Computed values

crystal, symmetry, case, method, lowest q = 0 optical phonon frequency ν_opt (minus sign if imaginary) [cm⁻¹]
hexagonal In2MnZr6, No. 189, -, DFT-PBEsol, 61.48
WAlO4, Cmmm, +2% biaxial strain in the (001) plane, DFT-PBEsol, 172.2